First-principles data

VMoO5 (space group P4/n) was studied in LDA, where its volume of the unit cell equals 176.5 Å³, its number of atoms in the cell equals 14 and its volume per atom equals 12.61 Å³.
Within r2SCAN, Tb6ThSe8 (space group Fm-3m) is found to have a volume of the unit cell (60 atoms) of 1528 Å³ and a volume per atom of 25.47 Å³.
Within SevenNet-l3i5 (machine-learned potential), CrAu₄ (space group C2/m) is found to have a volume of the unit cell (Z = 2) of 175.3 Å³.
Within r2SCAN, Hf2ReRh (space group Fm-3m) is found to have a volume of the unit cell of 275.5 Å³, a number of atoms in the cell of 16 and a volume per atom of 17.22 Å³.
Sc₂SnS (space group R3m) was studied in r2SCAN, where its volume of the unit cell (hexagonal axes, Z = 3) equals 248.6 Å³.
Within r2SCAN, InVO₄ (space group C2/m) is found to have a volume of the unit cell (Z = 4) of 314.2 Å³.
Within PBEsol, TiHg (space group P4/mmm) is found to have a volume of the unit cell (2 atoms) of 35.84 Å³.
ScAgSn (space group F4̄3m) was studied in PET-OMAD-S (machine-learned potential), where its volume of the unit cell (Z = 4) equals 264.9 Å³.
Po₂Te (space group P3̄m1) was studied in optB86b-vdW, where its volume of the unit cell equals 105.8 Å³, its number of formula units Z equals 1 and its volume per atom equals 35.26 Å³.
ThDy (space group Pm3̄m) was studied in PBEsol+U (remark: not the ground state; doubtful: the cell isn't fully relaxed), where its volume of the unit cell (Z = 1) equals 60.06 Å³ and its volume per atom equals 30.03 Å³.
LaPt (space group Cmcm) was studied in B3LYP, where its volume of the unit cell (Z = 4) equals 213.8 Å³.
Within PET-OMat-S (machine-learned potential), Sr₄Ga₆O₁₂S (space group I4̄3m) is found to have a volume of the unit cell (46 atoms) of 879.5 Å³.
TiWGe₂Si₂ (space group F222) was studied in HSE06, where its volume of the unit cell equals 349.0 Å³ and its number of formula units Z equals 4.
Within PBEsol, Ta₁₀MoW (space group C2/m) is found to have a volume of the unit cell of 413.4 Å³ and a number of formula units Z of 2.
Within MACE-MPA-0 (machine-learned potential), Ba₂SrTi₃O₉ (space group Amm2) is found to have a volume of the unit cell of 392.4 Å³ and a number of atoms in the cell of 30.
GeSi₄C₅ (space group I4̄) was studied in r2SCAN, where its volume of the unit cell equals 212.6 Å³ and its number of formula units Z equals 2.
NbRuPt₄Si (space group P4/mmm) was studied in r2SCAN, where its volume of the unit cell equals 107.0 Å³ and its number of atoms in the cell equals 7.
PdAgH₂ (space group R3̄m) was studied in PBEsol, where its volume of the unit cell (hexagonal axes, Z = 3) equals 117.8 Å³.
SnGeSi₄N₈ (space group Pm) was studied in GFN1-xTB (tight binding), where its volume of the unit cell equals 164.9 Å³ and its number of formula units Z equals 1.
ordered Sr₀.₅Ca₀.₅RuO₃ (space group P4/mmm) was studied in MACE-MPA-0 (machine-learned potential), where its volume of the unit cell (10 atoms) equals 124.0 Å³.
Within MACE-MPA-0 (machine-learned potential), Nb2O5 (space group C2/m) (remark: doubtful: it relaxed to a cell whose proportions differ from the given one's by over 8%) is found to have a volume of the unit cell (Z = 2) of 269.1 Å³.
NbGeCSi (space group P3m1) was studied in PBE, where its volume of the unit cell equals 66.89 Å³, its number of formula units Z equals 1 and its volume per atom equals 16.72 Å³.
Al5P2As2Sb (space group I-4m2) was studied in LDA, where its volume of the unit cell equals 449.9 Å³ and its number of atoms in the cell equals 20.
CaSb₃F₁₅ (space group P2₁2₁2₁) was studied in r2SCAN, where its volume of the unit cell equals 1246 Å³ and its number of formula units Z equals 4.
Within HSEsol, CdSiP₂ (space group I4̄2d) is found to have a volume of the unit cell (16 atoms) of 332.0 Å³.
NbTeSeI2 (space group C2/m) was studied in r2SCAN+D3(BJ), where its volume of the unit cell (Z = 4) equals 632.8 Å³ and its volume per atom equals 31.64 Å³.
Within r2SCAN, rock-salt HfN (space group Fm3̄m) is found to have a volume of the unit cell (Z = 4) of 91.81 Å³ and a volume per atom of 11.48 Å³.
LaWO₄Cl (space group Pnma) was studied in r2SCAN, where its volume of the unit cell (28 atoms) equals 448.0 Å³.
Within r2SCAN, Pt₅Au₃ (space group Pmmm) is found to have a volume of the unit cell of 128.6 Å³ and a number of atoms in the cell of 8.
Within r2SCAN+rVV10, LiInSnTe₄ (space group I4̄) is found to have a volume of the unit cell of 487.2 Å³ and a number of formula units Z of 2.
Within r2SCAN, gamma'-MoC (space group P63/mmc) is found to have a volume of the unit cell (8 atoms) of 83.68 Å³.
Within r2SCAN+U, Pb₂CoWO₆ (space group C2/m) is found to have a volume of the unit cell of 255.8 Å³ and a number of atoms in the cell of 20.